Simulation summary

At the r2SCAN level, Li2RuO3 (C2/m) shows a shear modulus of 81.4 GPa, a Young's modulus E of 202 GPa, a Poisson's ratio of 0.24, a density of 5.18 g/cm^3, a modulus of hydrostatic compression of 126 GPa and a universal elastic anisotropy (AU) of 0.59. At the r2SCAN+U level, AlMoO8W2 (P2/c, monoclinic) shows a shear modulus of 91.3 GPa, a Young's modulus E of 240 GPa, a Poisson's ratio of 0.32, a density of 7.91 g/cm^3, a modulus of hydrostatic compression of 214 GPa and a universal elastic anisotropy (AU) of 0.39.